First-principles data

tetragonal CsHg$_2$Cl$_5$ (I4/mcm) was studied in r²SCAN+rVV10, where its unit-cell volume (32 atoms) equals 1028 Å³.
hexagonal LaAuSb (P6$_3$mc) was studied in LDA, where its conventional cell volume (6 atoms) equals 154.0 Å³.
orthorhombic CaMn$_3$Si$_2$O$_8$ (Pmn2$_1$) was studied in r²SCAN+U, where its unit-cell volume equals 342.4 Å³ and its number of atoms in the cell equals 28.
Within r²SCAN, rhombohedral InBGaAl$_2$P$_5$ (R3m) is found to have a unit cell volume (hexagonal axes) of 592.2 Å³, a number of atoms in the cell of 30 and a volume per atom of 19.74 Å³.
cubic ZnIn$_3$Se$_3$S (Pm$\bar{3}$m) was studied in LDA, where its cell volume V (Z = 1) equals 174.0 Å³.
Within r²SCAN+rVV10, monoclinic RbHgSiTe$_3$ (C2/m) is found to have a unit cell volume (24 atoms) of 843.4 Å³ and a volume per atom of 35.14 Å³.
hexagonal Mn$_4$NiC$_2$As (P$\bar{6}$m2) was studied in r²SCAN (remark: doubtful), where its volume of the unit cell (8 atoms) equals 88.96 Å³.
Within HSE06, Li (Im-3m) is found to have a volume of the unit cell (2 atoms) of 41.32 Å³.
monoclinic NiAl$_{15}$Ge$_{16}$O$_{48}$ (C2) was studied in r²SCAN, where its cell volume V equals 1866 Å³, its number of formula units Z equals 2 and its volume per atom equals 11.66 Å³.
Within HSE06, trigonal Cs$_2$AgCoI$_6$ (P$\bar{3}$m1) is found to have a volume of the unit cell of 423.4 Å³, a number of formula units Z of 1 and a volume per atom of 42.34 Å³.
orthorhombic Fr$_2$PoSe$_2$ (Cmc2$_1$) was studied in r²SCAN+rVV10, where its unit cell volume equals 869.4 Å³, its number of formula units Z equals 4 and its volume per atom equals 43.47 Å³.
Within SevenNet-l3i5 (machine-learned potential), monoclinic PdPt$_3$GeSi$_3$ (Pm) is found to have a volume of the conventional unit cell (Z = 1) of 126.4 Å³.
monoclinic In$_3$Se$_2$S$_2$ (C2/m) was studied in r²SCAN+rVV10, where its cell volume V (14 atoms) equals 329.0 Å³.
Within r²SCAN, monoclinic Zn$_{16}$O$_{15}$Se (Cm) is found to have a unit cell volume of 786.6 Å³ and a number of formula units Z of 2.
Within HSE06, hexagonal RbYTe$_2$ (P6$_3$/mmc) is found to have a cell volume V (8 atoms) of 300.5 Å³.
MgZn5 (Cmmm) was studied in r²SCAN, where its unit-cell volume equals 182.0 Å³ and its number of formula units Z equals 2.
monoclinic Ga$_{12}$TeSe$_5$S$_4$ (P2/m) was studied in PBEsol, where its unit-cell volume equals 434.6 Å³ and its number of formula units Z equals 1.
Within PBEsol, tetragonal Mn$_3$Ru$_3$In$_2$C$_2$ (P4mm) is found to have a cell volume V of 127.5 Å³ and a number of atoms in the cell of 10.
HfTiZr2N (Pmmm) was studied in HSE06, where its unit cell volume (5 atoms) equals 86.95 Å³ and its volume per atom equals 17.39 Å³.
cubic CuSn$_2$ (Fm$\bar{3}$m) was studied in PBEsol, where its unit-cell volume (Z = 4) equals 261.3 Å³.
half-Heusler DyPdSb was studied in PBE, where its unit cell volume equals 287.2 Å³, its number of formula units Z equals 4 and its volume per atom equals 23.93 Å³.
Ba3Hf3Al2 (P-4m2) was studied in PBEsol, where its cell volume V (8 atoms) equals 222.3 Å³.
Within r²SCAN+D3(BJ)-ATM, CdZnO2 (I-42d) is found to have a unit-cell volume (16 atoms) of 219.6 Å³.
Within PBEsol, cubic CaYCu$_4$ (F$\bar{4}$3m) is found to have a cell volume (Z = 4) of 394.6 Å³.
B5N3As2 (Cm) was studied in r²SCAN, where its unit cell volume equals 173.6 Å³ and its number of atoms in the cell equals 20.
hexagonal TiO$_2$ (P6$_2$22) was studied in PBE, where its conventional cell volume (Z = 3) equals 180.3 Å³.
orthorhombic Mn$_3$C (Pnma) was studied in MACE-MPA-0 (machine-learned potential), where its conventional cell volume equals 147.1 Å³, its number of atoms in the cell equals 16 and its volume per atom equals 9.196 Å³.
Within PBEsol, CoPdGeSi (P4mm) is found to have a unit cell volume (Z = 1) of 52.89 Å³.
Within r²SCAN0, monoclinic MoF$_5$ (C2/m) is found to have a volume of the conventional unit cell of 712.3 Å³, a number of formula units Z of 8 and a volume per atom of 14.84 Å³.
Within MACE-MPA-0 (machine-learned potential), rhombohedral PbSnO$_3$ (R32) is found to have a volume of the unit cell (hexagonal axes, Z = 6) of 463.3 Å³.
tetragonal Pb$_2$ZrHfO$_6$ (P4/mmm) was studied in PBE, where its unit cell volume equals 145.0 Å³, its number of formula units Z equals 1 and its volume per atom equals 14.50 Å³.
trigonal TiAs$_2$O$_6$F$_2$ (P$\bar{3}$) was studied in BEEF-vdW, where its volume of the conventional unit cell equals 165.0 Å³, its number of formula units Z equals 1 and its volume per atom equals 15.00 Å³.